First-principles data

r2SCAN+rVV10 predicts that Cu2 Ge1 Se1 Te3 Zn1 [Cm, #8] has a net magnetization of 0.00 μB per atom.

r2SCAN+rVV10 predicts that Br2 Cl4 Re1 Tl2 [I4/mmm, #139] has a net magnetization of 0.00 μB per atom.

HSE06 predicts that Co1 Fe3 Ni8 [Cmmm, #65] ((001) in-plane biaxial strain of +1.5%, no out-of-plane cell relaxation) has a net magnetization of 1.49 μB per atom.

PBEsol predicts that C1 Cr1 N1 Nb1 [P4/mmm, #123] (+1.6% (001) biaxial strain) has a net magnetization of 0.00 μB per atom.

r2SCAN+rVV10 gives Al1 C1 O4 [P-3, #147] (remark: the magnetic order is undecided) a net magnetization of 0.08 μB per atom.

r²SCAN predicts that Eu5Pb3 [I4/mcm] has a net magnetization of 0.00 μB per atom.

r2SCAN+U gives Al2 As1 Mn1 O8 [Cmmm, #65] a net magnetization of 0.20 μB per atom.

r2SCAN+U predicts that Co1 Na1 O4 Ta1 [C2/m, #12] has a net magnetization of 0.00 μB per atom.

r2SCAN+rVV10 gives Ba1 Np1 Rb1 S4 [I4mm, #107] a net magnetization of 0.00 μB per atom.

r²SCAN gives Fe1 Sc1 [C2/m, #12] (remark: the magnetic order is undecided) a net magnetization of 0.85 μB per atom.

HSE06 gives NaLuMg6S8 [R-3m] a net magnetization of 0.00 μB per atom.

r2SCAN+rVV10 gives O6 Pd3 Sr1 [Cmmm, #65] a net magnetization of 0.00 μB per atom.

r²SCAN gives Cu5InO4 [C2/c] a net magnetization of 0.00 μB per atom.

HSE12s gives a (100) slab of Mn1 P1 Pd1 [P4/nmm, #129] (7.3 Å thick film) a net magnetization of 1.29 μB per atom.

r²SCAN predicts that Fe3 Ir4 [C2/m, #12] has a net magnetization of 0.34 μB per atom.

r²SCAN predicts that Ca1 Mg2 Ni1 Sr1 [P4/mmm, #123] has a net magnetization of 0.11 μB per atom.